Calculated properties

SCAN+rVV10 run on AuSn₂Sb [R3̄m, rhombohedral], +3% equibiaxial strain in (0001) finished: computed E_gap = 0.00 eV
r2SCAN run on glaserite-type K₃LuV₂O₈ finished: computed E_gap = 3.80 eV
r2SCAN+rVV10 shifted to the HSE06 gap run on Tl₂CdBr₂F₂ [I4/mmm, tetragonal] finished: photon energy hν at the 1 per micron onset of direct absorption = 4.03 eV, computed absorption onset relative to the band gap = 1.07 eV, photon energy hν at the 10 per micron onset of direct absorption = 4.33 eV, direct-transition absorption coefficient α(589 nm) = 0.00 per μm, theoretical maximum power conversion efficiency of a 0.5 μm thick solar cell from direct absorption = 0.0 %
rev-vdW-DF2 run on Tl₂CdF₄ [I4/mmm, tetragonal] finished: V/N = 19.2 Å3/atom
r2SCAN run on Ta3NbFe8 [R3m] finished: ρλ along the worst axis = 11.3 ×10⁻¹⁶ Ω m², transport spin polarization Pt = 4 %
r2SCAN+U run on bismuth chromite [R3̄c, rhombohedral] finished: magnitude of ms(Cr) with SOC = 2.39 μB
r2SCAN+rVV10 run on C₆H₁₁Cd₂Cl₅N₂O₃ [P1̄, triclinic] finished: Pugh's ratio B/G = 2.37, vl = 3.33 km/s, transverse speed of sound = 1.73 km/s, average elastic wave velocity vm = 1.94 km/s, Debye temperature = 247 K, minimum phonon thermal conductivity = 0.70 W/(m K)
r2SCAN+rVV10 run on PbAc₂Br₈ [C2/m, monoclinic] finished: computed monolayer bandgap Eg = 3.67 eV, computed minimum direct band gap of the monolayer = 3.68 eV, computed energy gap of an isolated layer including spin–orbit effects = 3.06 eV
AMSET without the carriers' screening of phonons (r2SCAN's bands fitted to HSE06's, with spin-orbit coupling) run on Ga4SiSb2Te [I-42m] finished: polar optical phonon (POP) fraction of intrinsic hole scattering at 600 K = 83 %, p-type power factor anisotropy at 600 K (AMSET, best-axis peak over worst-axis value at the same doping) = 1.1, maximum p-type power factor along the best axis at 600 K from AMSET = 37.2 μW/(cm K²), hole conductivity σp from AMSET (10¹⁹ holes/cm³, 600 K) = 205 S/cm, μp from AMSET at 600 K and 10¹⁹ holes/cm³ = 128 cm²/Vs
r2SCAN+rVV10 run on NaTlNpCl₆ [P3̄1c, trigonal] finished: Np–Cl nearest-neighbor distance = 2.61 angstrom, Na–Cl nearest-neighbor distance = 2.77 angstrom, Tl–Cl nearest-neighbor distance = 3.14 angstrom
r2SCAN run on Sr2ScRh4Sn3 [P-4m2] finished: V/N = 22.1 Å3/atom
r2SCAN+rVV10 run on Ta(110) on ZrO2(110) (polar orthorhombic hafnia structure) finished: film–substrate separation = 1.43 angstrom
r2SCAN run on RuGe2 [C2/m], (111) surface finished: γ_surf = 1.35 J/m2
r2SCAN run on Y₃Sc [P6₃/mmc, hexagonal] finished: yttrium 4d density of states at the Fermi energy per eV per yttrium atom = 0.74, scandium 3d density of states at the Fermi energy per eV per scandium atom = 0.79
SCAN run on Nb₂NiSi₂ [Immm, orthorhombic] finished: computed E_gap = 0.00 eV
r2SCAN run on Sr₂Rh₄InGe₃ [P4̄m2, tetragonal] finished: absorption cross section per unit volume of a small sphere in water from 400 to 700 nm = 24 μm²/μm³, absorption cross section per unit volume of a small sphere in water from 700 to 1350 nm = 5.3 μm²/μm³
MACE-MPA-0 (machine-learned potential) run on TaNbAu6Zn4 [P4/mmm], 1 + 1 superlattice finished: C44 = 57.45 GPa, VRH Poisson's ratio = 0.385, longitudinal acoustic velocity (polycrystalline average) = 3.520 km/s, vt (polycrystal) = 1.524 km/s, Debye temperature from elastic wave velocities = 201.1 K
r2SCAN run on Ta2Ir2GaSb [I-42d], at 600 K finished: κL along a in a single 100 nm grain = 6.3 W/(m K), b-axis κph within one 100 nm crystallite = 6.3 W/(m K), lattice thermal conductivity along the c axis within a single 100 nm grain = 5.7 W/(m K)
r2SCAN+rVV10 run on AuSn₂SiAs₃ [P1, triclinic] finished: net spin moment = 0.00 μB per atom
PBEsol run on LiSeAsS [Pm, monoclinic] finished: E_form = -0.62 eV/atom
r2SCAN run on Sr3SiO [Pnma], O 1s core level, reference: IrO2, in space group 136 finished: binding energy below the valence band edge = 529.87 eV, core-level binding energy shift = -0.13 eV, initial-state core-level shift = -1.12 eV, screening contribution to the core-level shift = 0.99 eV
r2SCAN+U+rVV10 run on Cu₂CoSbO₅ [Cm, monoclinic] (remark: the magnetic order is undecided) finished: largest local moment = 2.65 μB, μ_0M_s = 0.08 T, magnitude of the spin polarisation of the Fermi-level density of states = 70 %, energy of the lowest non-ferromagnetic order relative to the ferromagnetic state = 1 meV per magnetic atom
r2SCAN run on Ca3LaZn4 [P4/mmm] finished: wavelength of the dip in reflectivity = 660 nm, R_min at the reflectivity dip = 57 %
HSE06 run on Cd₄Zn₄Se₇Te [P3m1, trigonal], [112̄0]–[0001] shear strain: +6.75% finished: computed E_gap = 0.73 eV
r2SCAN with HSE06 band edges run on β-tantalum oxynitride, Oᵢ finished: (4+/3+) CTL above the VBM = 0.67 eV, (4+/3+) CTL below the CBM = 2.45 eV, (3+/2+) CTL above the VBM = 0.83 eV, (3+/2+) CTL below the CBM = 2.29 eV
r2SCAN run on Zr₂NiRuBi₂ [I4̄2d, tetragonal] finished: CBM effective mass = 0.73 m_0
r2SCAN run on La₂ScPt₄Ga₃ [P4̄m2, tetragonal] finished: V/N = 20.1 Å3/atom
r2SCAN run on Ca₃MoO₆ [C2/m, monoclinic] finished: computed E_gap = 2.71 eV
r2SCAN run on RhPdGa₂ [C2/m, monoclinic] finished: CIE 1976 lightness = 76, redness (a*) = 0.00, colour coordinate b* = 5, C* = 5
PBEsol run on CdZnIn₄O₈ [R3m, rhombohedral], -0.8% equibiaxial strain in (0001) finished: lowest optical-branch frequency at the BZ center (negative for an imaginary mode) = 79.42 cm⁻¹
r2SCAN+rVV10 run on I4/mmm NbPd3(001) on Fm-3m InTe(100) finished: interfacial work of separation = 2.26 J/m2, shortest nearest-neighbour distance across the interface = 2.60 angstrom, work function of NbPd₃ minus that of InTe = 0.37 eV
r2SCAN run on Ti₂V₂Pd [I4/mmm, tetragonal] finished: optical reflectivity R at 450 nm = 49 %, optical reflectivity R at 550 nm = 62 %, optical reflectivity R at 633 nm = 63 %, optical reflectivity R at 650 nm = 64 %